First-principles data

Within r2SCAN+U, Rb3BiPu2O9 (space group C2, #5) is found to have an average net Bader charge per Rb atom of 0.86 e, an average net Bader charge per Bi atom of 1.95 e, an average net Bader charge per Pu atom of 2.67 e and an average net Bader charge per O atom of -1.10 e. Within DFT (r2SCAN), Sr8MgPt2 (space group C2/m, #12) is found to have an orbital-resolved DOS at E_F for Sr 4d (eV⁻¹ per Sr atom) of 0.85 and an orbital-resolved DOS at E_F for Pt 5d (eV⁻¹ per Pt atom) of 0.11. Within DFT (r2SCAN), rock-salt lutetium monoselenide (space group Fm-3m, #225) is found to have a N(E_F) of 0.46 per eV per atom. Within DFT (r2SCAN), WPt9Ga2 (space group P4/mmm, #123) is found to have an average net Bader charge per W atom of 1.45 e, an average net Bader charge per Pt atom of -0.37 e and an average net Bader charge per Ga atom of 0.95 e. A germanium antisite on the silicon site in Zn2GeSiN4 (space group P2_1, #4) (in equilibrium with the phases into which the crystal would decompose) was studied in r2SCAN with HSE06 band edges, where its defect formation energy at mid-gap equals 0.16 eV. RbBa4Sb3O (space group I4/mcm, #140) was studied in r2SCAN+rVV10, where its dν/dP of the highest-wavenumber mode equals 4.0 cm-1/GPa, its Grüneisen parameter of the highest-frequency mode equals 0.38, its minimum phonon Gruneisen parameter with a low-frequency cutoff of 50 cm-1 equals 0.1 and its bulk modulus (K) equals 28 GPa. NbRh2Zn (space group P4/mmm, #123) was studied in PET-MAD-S 1.6 (machine-learned potential), where its lowest Γ-point phonon frequency excluding acoustic modes (imaginary reported as negative) equals 119.9 cm⁻¹. Within DFT-PBEsol, Al8As7Sb (space group P-4m2) is found to have a volume of 23.6 Å^3/atom.